compound; symmetry; theory; result
ZnRhF6; R-3; r²SCAN; volume of the conventional unit cell (hexagonal axes, Z = 3) 293.3 Å³
CrOsP; Pnma, No. 62; r²SCAN; unit-cell volume (Z = 4) 162.8 Å³
NiSi2; Fm-3m; LDA; cell volume (12 atoms) 154.0 Å³
La8Ga2Al; Immm, No. 71; r²SCAN; "cell volume V 675.8 Å³; number of atoms in the cell 22; volume per atom 30.72 Å³"
CuGa; P4/mmm, No. 123; GGA-PBE; "unit-cell volume 28.27 Å³; number of atoms in the cell 2; volume per atom 14.13 Å³"
ZrBe13; Fm-3c; r²SCAN; "unit cell volume (Z = 8) 997.9 Å³; volume per atom 8.910 Å³"
TiSe3; P21/m; rev-vdW-DF2; cell volume V (8 atoms) 170.5 Å³
BaAg2Ge2; I4/mmm; GGA-PBE; conventional cell volume (10 atoms) 235.1 Å³